Calculated properties

| Compound | Space group | Functional | Result |
|---|---|---|---|
| Al5GaPSb5 | #6 | PET-OMat-S (machine-learned potential) | unit-cell volume 341.0 Å³; number of formula units Z 1 |
| ZnO | F-43m | DFT (LDA) | unit-cell volume (Z = 4) 92.01 Å³ |
| post-perovskite RhCaO3 | - | DFT-r2SCAN | unit-cell volume (Z = 4) 221.6 Å³ |
| Ca2Pt6B | Fm-3m | DFT-r2SCAN | unit-cell volume (36 atoms) 572.0 Å³; volume per atom 15.89 Å³ |
| In5N2P2Sb | R3m | optB88-vdW | unit-cell volume (hexagonal axes) 720.0 Å³; number of atoms in the cell 30; volume per atom 24.00 Å³ |
| calcium nickel phosphide CaNi2P2 | #139 | DFT-PBE | unit-cell volume 145.1 Å³; number of atoms in the cell 10; volume per atom 14.51 Å³ |
| CsBaI3 | P4/nmm | r2SCAN+rVV10 | unit-cell volume (Z = 2) 464.9 Å³ |
| rubidium bismuth selenide RbBiSe2 | #166 | r2SCAN+rVV10 | unit-cell volume (hexagonal axes) 379.3 Å³; number of atoms in the cell 12 |
| scandium titanium tin nitride ScTiSnN | #164 | DFT-PBEsol | unit-cell volume (Z = 2) 122.3 Å³ |
| VYOSe2 | #12 | DFT-HSE06 | unit-cell volume 358.7 Å³; number of formula units Z 4 |
| CdAsP | #24 | r2SCAN+rVV10 | unit-cell volume (Z = 4) 280.7 Å³; volume per atom 23.39 Å³ |
| L12 Pt3Cr | #221 | SevenNet-0 (machine-learned potential) | unit-cell volume 60.24 Å³; number of formula units Z 1; volume per atom 15.06 Å³ |